{"formula": "monoclinic ZrTlF5", "sg": "#14", "xc": "r²SCAN", "elastic stiffness C44 [GPa]": 48.5, "elastic stiffness C55 [GPa]": 20.6, "elastic stiffness C66 [GPa]": 17.8, "elastic stiffness C15 [GPa]": 2.9, "elastic stiffness C25 [GPa]": -11.0, "elastic stiffness C35 [GPa]": -23.1}
{"formula": "monoclinic GaAu2NiO6", "sg": "#15", "xc": "r2SCAN+U", "elastic stiffness C46 [GPa]": 23.9}
{"formula": "hexagonal NbSc6Te2", "sg": "#189", "xc": "r²SCAN", "elastic stiffness C11 [GPa]": 113, "elastic stiffness C12 [GPa]": 52.4, "elastic stiffness C13 [GPa]": 43.1, "elastic stiffness C33 [GPa]": 83.5, "elastic stiffness C44 [GPa]": 51.6}
{"formula": "Nb3Ir4Ga", "sg": "P4/mmm", "xc": "r²SCAN", "elastic stiffness C11 [GPa]": 438, "elastic stiffness C12 [GPa]": 163, "elastic stiffness C13 [GPa]": 201, "elastic stiffness C33 [GPa]": 434, "elastic stiffness C44 [GPa]": 135, "elastic stiffness C66 [GPa]": 74.5}
{"formula": "rhombohedral SnHfMn2O6", "sg": "#146", "xc": "r2SCAN+U", "elastic stiffness C11 [GPa]": 314, "elastic stiffness C12 [GPa]": 146, "elastic stiffness C13 [GPa]": 126, "elastic stiffness C33 [GPa]": 252, "elastic stiffness C44 [GPa]": 88.5, "elastic stiffness C14 [GPa]": -2.2}
{"formula": "triclinic CuSb6O16S2", "sg": "#2", "xc": "r2SCAN+rVV10", "elastic stiffness C11 [GPa]": 73.9, "elastic stiffness C12 [GPa]": 39.0, "elastic stiffness C13 [GPa]": 18.8, "elastic stiffness C22 [GPa]": 91.4, "elastic stiffness C23 [GPa]": 29.9, "elastic stiffness C33 [GPa]": 74.7}
{"formula": "monoclinic ZnBaB2O5", "sg": "#5", "xc": "r²SCAN", "elastic stiffness C44 [GPa]": 13.5, "elastic stiffness C55 [GPa]": 28.6, "elastic stiffness C66 [GPa]": 32.8, "elastic stiffness C15 [GPa]": -23.5, "elastic stiffness C25 [GPa]": 1.5, "elastic stiffness C35 [GPa]": 1.0}
{"formula": "YO(NO3)", "sg": "Pcca", "xc": "r2SCAN+rVV10", "elastic stiffness C11 [GPa]": 180, "elastic stiffness C12 [GPa]": 37.0, "elastic stiffness C13 [GPa]": 44.9, "elastic stiffness C22 [GPa]": 66.7, "elastic stiffness C23 [GPa]": 35.0, "elastic stiffness C33 [GPa]": 178}
{"formula": "triclinic scandium(III) telluride", "sg": "#2", "xc": "r2SCAN+rVV10", "elastic stiffness C24 [GPa]": 0.7, "elastic stiffness C25 [GPa]": -1.7, "elastic stiffness C26 [GPa]": -0.5, "elastic stiffness C34 [GPa]": 0.1, "elastic stiffness C35 [GPa]": -0.1, "elastic stiffness C36 [GPa]": -0.1}
{"formula": "Ti4CoC2", "sg": "Cmcm", "xc": "r²SCAN", "elastic stiffness C44 [GPa]": 107, "elastic stiffness C55 [GPa]": 116, "elastic stiffness C66 [GPa]": 146}